{"compound": "Ni₂CuRb₃F₉", "space_group": "C2/m", "method": "r2SCAN+U", "E_hull [meV atom⁻¹]": 13, "density [g/cm³]": 4.93}
{"compound": "V₅CdK₄O₁₅Cl", "space_group": "P4", "method": "r²SCAN", "E_hull [meV atom⁻¹]": 0.0, "crystal binding energy relative to isolated atoms [eV atom⁻¹]": 5.20, "density [g/cm³]": 3.01}
{"compound": "VFr₂Se₂S", "space_group": "C2/m", "method": "r2SCAN+rVV10", "E_hull [meV atom⁻¹]": 8, "density [g/cm³]": 5.14, "formation energy per atom including spin-orbit coupling [eV atom⁻¹]": -1.302}
{"compound": "TiGe₂O₆", "space_group": "C2/c", "method": "r²SCAN", "E_hull [meV atom⁻¹]": 51, "crystal binding energy relative to isolated atoms [eV atom⁻¹]": 5.55, "density [g/cm³]": 4.15}
{"compound": "Mg2ZnNpO6", "space_group": "R3", "method": "r2SCAN+U", "E_hull [meV atom⁻¹]": 50, "density [g/cm³]": 6.50}
{"compound": "KRbSiSe₃", "space_group": "C2/m", "method": "r2SCAN+rVV10", "E_hull [meV atom⁻¹]": 9, "crystal binding energy relative to isolated atoms [eV atom⁻¹]": 3.58, "density [g/cm³]": 3.42}
{"compound": "ZrF4", "space_group": "Ccce", "method": "r2SCAN+rVV10", "E_hull [meV atom⁻¹]": 78, "crystal binding energy relative to isolated atoms [eV atom⁻¹]": 5.91, "density [g/cm³]": 4.63, "measured": "ZrF4 (C2/c): cohesive energy = 5.85 eV per atom (heats of formation), density = 4.6 g/cm³ (289 K)"}
{"compound": "Cs3SrCu2(SCN)7", "space_group": "I-42m", "method": "r²SCAN", "E_hull [meV atom⁻¹]": 147, "crystal binding energy relative to isolated atoms [eV atom⁻¹]": 4.77, "density [g/cm³]": 2.89, "measured": "Cs3SrCu2(SCN)7 (tetragonal): density = 2.882 g/cm³ (single crystal)"}
{"compound": "Ag2MnHCl6", "space_group": "Pnnm", "method": "r2SCAN+U", "E_hull [meV atom⁻¹]": 69, "density [g/cm³]": 3.69}
{"compound": "MgCuRbTe₂", "space_group": "Cmme", "method": "r2SCAN+rVV10", "E_hull [meV atom⁻¹]": 81, "crystal binding energy relative to isolated atoms [eV atom⁻¹]": 3.15, "density [g/cm³]": 4.44, "formation energy per atom including spin-orbit coupling [eV atom⁻¹]": -0.787}
{"compound": "C14H10AgN5O3S2", "space_group": "P2/c", "method": "r2SCAN+rVV10", "E_hull [meV atom⁻¹]": 380, "crystal binding energy relative to isolated atoms [eV atom⁻¹]": 4.94, "density [g/cm³]": 2.10}
{"compound": "CuLuSrTeSe₂", "space_group": "Cmcm", "method": "r2SCAN+rVV10", "E_hull [meV atom⁻¹]": 45, "crystal binding energy relative to isolated atoms [eV atom⁻¹]": 4.70, "density [g/cm³]": 6.58, "formation energy per atom including spin-orbit coupling [eV atom⁻¹]": -1.597}
{"compound": "C10H14N2O5", "space_group": "P1", "method": "r2SCAN+rVV10", "E_hull [meV atom⁻¹]": 185, "crystal binding energy relative to isolated atoms [eV atom⁻¹]": 4.72, "density [g/cm³]": 1.54}
{"compound": "Cs₂PoBr₂Cl₄", "space_group": "I4/mmm", "method": "r2SCAN+rVV10", "E_hull [meV atom⁻¹]": 3, "crystal binding energy relative to isolated atoms [eV atom⁻¹]": 2.93, "density [g/cm³]": 4.28, "formation energy per atom including spin-orbit coupling [eV atom⁻¹]": -1.515}
{"compound": "C₁₁H₁₄ClN₃O₃S", "space_group": "P-1", "method": "r2SCAN+rVV10", "E_hull [meV atom⁻¹]": 223, "crystal binding energy relative to isolated atoms [eV atom⁻¹]": 4.66, "density [g/cm³]": 1.60}
{"compound": "Pb₇Br₂F₁₂", "space_group": "P-6", "method": "r²SCAN", "E_hull [meV atom⁻¹]": 0.0, "crystal binding energy relative to isolated atoms [eV atom⁻¹]": 3.93, "density [g/cm³]": 8.21, "formation energy per atom including spin-orbit coupling [eV atom⁻¹]": -2.241}
{"compound": "GdTl₃Br₆", "space_group": "C2", "method": "r2SCAN+rVV10", "E_hull [meV atom⁻¹]": 73, "crystal binding energy relative to isolated atoms [eV atom⁻¹]": 3.40, "density [g/cm³]": 5.46, "formation energy per atom including spin-orbit coupling [eV atom⁻¹]": -1.328}
{"compound": "PtNa₂Br₆", "space_group": "R-3", "method": "r2SCAN+rVV10", "E_hull [meV atom⁻¹]": 6, "crystal binding energy relative to isolated atoms [eV atom⁻¹]": 2.92, "density [g/cm³]": 4.84, "formation energy per atom including spin-orbit coupling [eV atom⁻¹]": -1.001, "measured": "PtNa2Br6 (phase not stated): formation enthalpy = -221.8 kcal/mol (298 K)"}
{"compound": "MgCs₂GeTe₄", "space_group": "I-42m", "method": "r2SCAN+rVV10", "E_hull [meV atom⁻¹]": 4, "crystal binding energy relative to isolated atoms [eV atom⁻¹]": 3.06, "density [g/cm³]": 4.82, "formation energy per atom including spin-orbit coupling [eV atom⁻¹]": -0.877}
{"compound": "K3Ti8O17", "space_group": "Cm", "method": "r2SCAN+U", "E_hull [meV atom⁻¹]": 0.0, "density [g/cm³]": 3.55, "measured": "K3Ti8O17 (C2/m): density = 3.57 g/cm³ (single crystal, X-ray density, X-ray diffraction)"}
{"compound": "Cs₂Ge₂S₅", "space_group": "C2/c", "method": "r2SCAN+rVV10", "E_hull [meV atom⁻¹]": 0.0, "crystal binding energy relative to isolated atoms [eV atom⁻¹]": 3.74, "density [g/cm³]": 3.39}
{"compound": "Sn₂InBiTe₅", "space_group": "Cmc2₁", "method": "r2SCAN+rVV10", "E_hull [meV atom⁻¹]": 35, "crystal binding energy relative to isolated atoms [eV atom⁻¹]": 3.02, "density [g/cm³]": 6.55, "formation energy per atom including spin-orbit coupling [eV atom⁻¹]": -0.252}
{"compound": "GaI₂", "space_group": "R3c", "method": "r2SCAN+rVV10", "E_hull [meV atom⁻¹]": 14, "crystal binding energy relative to isolated atoms [eV atom⁻¹]": 2.46, "density [g/cm³]": 4.65, "formation energy per atom including spin-orbit coupling [eV atom⁻¹]": -0.472}
{"compound": "Sr₂CsIO₆", "space_group": "R3", "method": "r²SCAN", "E_hull [meV atom⁻¹]": 69, "crystal binding energy relative to isolated atoms [eV atom⁻¹]": 4.08, "density [g/cm³]": 4.89, "formation energy per atom including spin-orbit coupling [eV atom⁻¹]": -1.811}
{"compound": "Cd₂CuK₃F₉", "space_group": "C2/m", "method": "r²SCAN", "E_hull [meV atom⁻¹]": 26, "crystal binding energy relative to isolated atoms [eV atom⁻¹]": 3.67, "density [g/cm³]": 4.16}
{"compound": "MgCoF5", "space_group": "C2/c", "method": "r2SCAN+U", "E_hull [meV atom⁻¹]": 37, "density [g/cm³]": 3.54}
{"compound": "BaMgHgF6", "space_group": "Imma", "method": "r²SCAN", "E_hull [meV atom⁻¹]": 38, "crystal binding energy relative to isolated atoms [eV atom⁻¹]": 4.24, "density [g/cm³]": 6.01, "formation energy per atom including spin-orbit coupling [eV atom⁻¹]": -3.174}
{"compound": "ScCrB₂O₆", "space_group": "R-3", "method": "r2SCAN+U", "E_hull [meV atom⁻¹]": 2, "density [g/cm³]": 3.81}
{"compound": "TiCs₂F₅", "space_group": "Pmmm", "method": "r2SCAN+U", "E_hull [meV atom⁻¹]": 0.0, "density [g/cm³]": 3.79}
{"compound": "Cr₃MnP₆Te₂O₂₄", "space_group": "P1", "method": "r2SCAN+U", "E_hull [meV atom⁻¹]": 95, "density [g/cm³]": 3.80, "formation energy per atom including spin-orbit coupling [eV atom⁻¹]": -2.158}
{"compound": "CrCuS₂", "space_group": "R3m", "method": "r²SCAN", "E_hull [meV atom⁻¹]": 10, "crystal binding energy relative to isolated atoms [eV atom⁻¹]": 4.09, "density [g/cm³]": 4.57}
{"compound": "RhGeTe", "space_group": "P2₁/c", "method": "r²SCAN", "E_hull [meV atom⁻¹]": 0.0, "crystal binding energy relative to isolated atoms [eV atom⁻¹]": 4.38, "density [g/cm³]": 8.34, "formation energy per atom including spin-orbit coupling [eV atom⁻¹]": -0.511}